First-principles data

Compound; Space group; Theory; Atomic volume [Å³/atom]
SrCdBiH; P4/nmm; PET-OMAD-S (machine-learned potential); 23.0